HfRu3C in Pm-3m, #221, biaxially strained by -0.8% in the (110) plane
functional: DFT (PBEsol)
volume: 13.0 Å³/atom

Ag(111) on BP(110) (zinc blende structure)
functional: r²SCAN+rVV10 with HSE06 band edges
electron barrier: 1.26 eV

Cs2SO3 in P-3m1, #164
functional: DFT (PBEsol)
mean electron effective mass: 1.06 m_e

SrRu2SiP in I4mm, (103) surface, ending in Ru over P
functional: r2SCAN meta-GGA
work function: 3.62 eV

ZnCd2Se3 in P3m1, #156, uniaxially strained by -3% along [0001]
functional: HSE06 hybrid DFT
lowest optical phonon at the zone centre (negative if imaginary): 23.71 cm⁻¹

NiPd2Ge4 in R-3m, #166
functional: r2SCAN meta-GGA
mean Bader basin volume (Ni): 12.3 Å³
mean Bader basin volume (Pd): 18.0 Å³
mean Bader basin volume (Ge): 16.6 Å³

HfNbMnFe in F-43m
functional: r2SCAN meta-GGA
plasma frequency: 2.48 eV
rms Fermi velocity: 3.22 ×10⁵ m/s
resistivity times mean free path: 28.2 ×10⁻¹⁶ Ω m²

Ba3Sc2S6 in I4/mmm
functional: r²SCAN+D3(BJ)
lowest optical phonon at the zone centre (negative if imaginary): 45.34 cm⁻¹
mean electronic relative permittivity: 5.282
long-wavelength refractive index (mean over directions): 2.298

BaAg2GeTeS3 in P1, #1
functional: r²SCAN+rVV10 and r²SCAN
largest shear thickness coupling k2: 8.5 %
largest clamped film e31f: 0.80 C/m²
largest harvesting figure: 4.5 GPa

Co in Fm-3m, #225
functional: DFT (PBEsol)
current weighted mean free path at 300 K: 65 nm
currents spin polarisation towards the majority: 88 %

BaPdAs2 in Cmcm, #63
functional: r²SCAN + spin-orbit coupling
remark: The undoped crystal's own electrons and holes change the coefficient by 10 μV/K or more up to 10²¹ per cm³ at 300 K, up to 10²¹ at 600 K and up to 10²¹ at 900 K, and the second set's often at heavier doping and lower temperature too. Those values, of which some even have their sign reversed, hang on the overlap, and on giving electrons and holes the same relaxation time. r2SCAN can close a real gap
undoped conductivity over relaxation time (a, 300 K): 290 ×10¹⁸ per Ω m s
undoped conductivity over relaxation time (a, 600 K): 300 ×10¹⁸ per Ω m s
undoped conductivity over relaxation time (a, 900 K): 300 ×10¹⁸ per Ω m s
undoped conductivity over relaxation time (b, 300 K): 77 ×10¹⁸ per Ω m s
undoped conductivity over relaxation time (b, 600 K): 77 ×10¹⁸ per Ω m s
undoped conductivity over relaxation time (b, 900 K): 77 ×10¹⁸ per Ω m s

MnAmO3 in Pnma, #62
functional: r²SCAN+U
electrons per atom (filled shells, O 2p): 4.9
band centre from the Fermi level (filled shells, O 2p): -4.24 eV

SrCaCu2As2 in P-3m1, #164
functional: r2SCAN meta-GGA
nearest neighbours (Cu–As): 2.43 Å
nearest neighbours (Ca–Cu): 3.10 Å
nearest neighbours (Sr–As): 3.24 Å

HfTa3Ni2 in Fmm2, #42
functional: r2SCAN meta-GGA
states at the Fermi level per eV per atom of its element (Hf 5d): 0.90
states at the Fermi level per eV per atom of its element (Ta 5d): 1.05
states at the Fermi level per eV per atom of its element (Ni 3d): 0.41

USbS in P4/nmm
functional: r2SCAN meta-GGA
interband ε2 (3 eV): 8.5
interband ε2 (5 eV): 9.8

Ti6MnRu5 in Immm, #71
functional: r2SCAN meta-GGA
net magnetic moment: 0.00 μB/atom

CuP2Se in Pbca, #61, H interstitial
functional: r²SCAN+rVV10 with HSE06 band edges
emission width at 300 K (hole capture at charge 0): 0.28 eV

ScPdGe in P-62m, neutral Sc vacancy, Sc-rich
functional: r2SCAN meta-GGA
unrelaxed formation energy: 3.64 eV
change of net moment: 0.0 μB

Mo2SSeTe2, 2D sheet
functional: HSE12
remark: doubtful
ionization energy: 5.71 eV

Al3Sc(111) coating on YF3(001)
functional: r²SCAN+rVV10 with HSE06 band edges
electron barrier: 3.43 eV

V3Mo(PO4)6 in P1, #1
functional: r²SCAN+U and HSE06
static dielectric constant: 17.2

Rb2NbO3F in I4mm, #107
functional: r2SCAN meta-GGA
calculated least direct gap: 2.94 eV

Sc6PuO12 in R-3
functional: r2SCAN meta-GGA
sizes of spin moments (with spin-orbit coupling, Pu): 1.83 μB
net spin moment (with spin-orbit coupling): 1.87 μB per formula unit

Ga(010) coating on YTaO4(010)
functional: r²SCAN+rVV10
remark: this method failed a lab check: a work of adhesion's change between two substrates
work of separation: 0.59 J/m²
work of adhesion (at most twice the metal's surface energy): 0.59 J/m²
contact angle: 124 degrees